{"formula": "rhombohedral graphite (carbon)", "sg": "R-3m", "xc": "SCAN+rVV10", "conventional cell volume (hexagonal axes, 6 atoms) [Å³]": 52.22}
{"formula": "Pd4Pt4Cu", "sg": "I4/mmm", "xc": "r2SCAN", "conventional cell volume (18 atoms) [Å³]": 265.3, "volume per atom [Å³]": 14.74}
{"formula": "TaOsP", "sg": "Pnma", "xc": "r2SCAN", "conventional cell volume (12 atoms) [Å³]": 170.0}
{"formula": "BaIn4Bi2", "sg": "P4_2/mnm", "xc": "r2SCAN+rVV10", "conventional cell volume (Z = 2) [Å³]": 445.1, "volume per atom [Å³]": 31.79}
{"formula": "SbGa4As5", "sg": "Cm", "xc": "PBE+D3", "conventional cell volume [Å³]": 486.2, "number of formula units Z": 2}
{"formula": "CdPb4S5", "sg": "I4/mmm", "xc": "HSE06", "conventional cell volume [Å³]": 514.4, "number of atoms in the cell": 20}
{"formula": "Ta3Ni4Be2Si2", "sg": "Immm", "xc": "r2SCAN", "conventional cell volume (Z = 2) [Å³]": 268.8, "volume per atom [Å³]": 12.22}
{"formula": "LaPr2NdN4", "sg": "P2/m", "xc": "r2SCAN", "conventional cell volume [Å³]": 142.5, "number of atoms in the cell": 8}